1. ZrTi₂Ge in #86, (110) face: r²SCAN adsorption energy of F by r2SCAN -2.948 eV